With DFT-PBEsol, we obtain for Na2ZnGe2Se6 (I4/mcm) a cell volume V of 1117 Å³ and a number of atoms in the cell of 44. With DFT (r2SCAN), we obtain for Cu6 Mo1 Se8 Ti1 (P-42m) a cell volume V (Z = 1) of 350.9 Å³ and a volume per atom of 21.93 Å³. Calculations on S3 Te1 Zn4 (P-43m) with DFT-PBEsol yield a cell volume V of 170.1 Å³ and a number of formula units Z of 1. With vdW-DF3-opt2, we obtain for MgSc2Ru (P4/mmm) a cell volume V (4 atoms) of 79.25 Å³. With DFT (r2SCAN), we obtain for ScAgZn2 (Fm-3m) a cell volume V of 262.0 Å³ and a number of atoms in the cell of 16. With CHGNet 0.3.0 (machine-learned potential), we obtain for Mn1 O6 Ru1 Sr2 (I4/m) (remark: not the ground state) a cell volume V of 250.3 Å³, a number of formula units Z of 2 and a volume per atom of 12.51 Å³. Calculations on PbNbF6 (C2/m) with DFT (r2SCAN) yield a cell volume V (Z = 2) of 317.0 Å³. Calculations on Ca1 Li2 O4 Si1 (I-42m) with r2SCAN+rVV10 yield a cell volume V of 161.6 Å³ and a number of atoms in the cell of 16. Calculations on antiperovskite Lu3AlC (Pm-3m) with PET-MAD-S 1.6 (machine-learned potential) yield a cell volume V of 103.4 Å³, a number of atoms in the cell of 5 and a volume per atom of 20.67 Å³. With Hartree-Fock, we obtain for As2 W1 (P-6m2) a cell volume V (Z = 1) of 58.99 Å³. With WC, we obtain for LaYCu2O6 (R32) a cell volume V (hexagonal axes) of 331.1 Å³, a number of formula units Z of 3 and a volume per atom of 11.04 Å³. With PET-MAD-S 1.6 (machine-learned potential), we obtain for CsRb3Te2Cl8Br4 (P-4m2) a cell volume V of 589.1 Å³ and a number of formula units Z of 1.